DFT results

As measured, SnWO4 (β, P213) has a band gap of 2.7 eV (approximate) and an optical gap of 2.91 eV (powder, microcubes). Within DFT-HSE06, tin(II) tungstate (space group P$\bar{1}$, triclinic) is found to have a theoretical direct gap E$_g$^dir of 3.44 eV and a theoretical energy gap including spin-orbit interaction of 3.29 eV. Within DFT-r2SCAN, PmZnSbO (space group P4/nmm, tetragonal) (remark: 4f levels left out) is found to have a theoretical direct gap E$_g$^dir of 0.52 eV, a theoretical energy gap including spin-orbit interaction of 0.31 eV and a theoretical smallest direct gap including spin–orbit coupling (SOC) of 0.31 eV. Within DFT-HSE06, Rb$_5$AgP$_2$ (space group P6$_3$/mmc, hexagonal) is found to have a theoretical direct gap E$_g$^dir of 1.00 eV and a theoretical energy gap including spin-orbit interaction of 0.80 eV. Within GW (G0W0 from r2SCAN), orthorhombic La$_2$TiO$_5$ is found to have a theoretical direct gap E$_g$^dir of 5.81 eV, a quasiparticle weight at the valence band maximum of 0.75, a quasiparticle renormalization factor Z at the CBM of 0.75, a theoretical energy gap including spin-orbit interaction of 5.65 eV and a theoretical smallest direct gap including spin–orbit coupling (SOC) of 5.81 eV. Ca$_2$AlO$_3$F (space group P4/nmm, tetragonal) was studied in DFT-r2SCAN, where its theoretical direct gap E$_g$^dir equals 5.40 eV. C$_{22}$H$_{42}$N$_4$NiO$_6$ (space group P$\bar{1}$, triclinic) was studied in DFT-HSE06, where its theoretical direct gap E$_g$^dir equals 5.11 eV. KEu(SO$_4$)$_2$ (space group P$\bar{3}$m1, trigonal) was studied in DFT-HSE06, where its theoretical direct gap E$_g$^dir equals 2.87 eV. Within DFT-HSE06, Co$_2$RhS$_4$ (space group Imma, orthorhombic) is found to have a theoretical direct gap E$_g$^dir of 1.51 eV.